crystal, symmetry, case, functional, remark, result, experimental value
BaIr2Tl5, Immm, -, vdW-DF2, -, density of states within about 0.2 eV of the Fermi level 0.497 states/eV per atom, -
Ag2Mg3Sr4, C2/m, -, r2SCAN, -, permittivity at 633 nm (ε1) -11; permittivity at 633 nm (ε2) 8.0, -
Ta2GaF11, Ibam, -, r2SCAN, -, density 4.50 g/cm³, -
Cu2Rh, P-3m1, "(10-10) surface, top layer half a layer of Rh, then Cu", r2SCAN, -, tensile surface stress averaged over directions 1.2 N/m, -
Fe2ZrSb, P63/mmc, -, PET-OMat-S (machine-learned potential), not the ground state, volume 16.3 Å³/atom, -
BiSCl, P3m1, -, HSE06+D3, -, calculated smallest direct gap 2.473 eV, "BiSCl (SbSI type, Pnma): band gap = 1.89 eV"
Mo2O3, R-3c, -, r2SCAN+U, -, energy of formation -1.93 eV/atom, -
HfPt2Ag, P4/mmm, -, r2SCAN, -, permittivity at 633 nm (ε1) 16; permittivity at 633 nm (ε2) 17, -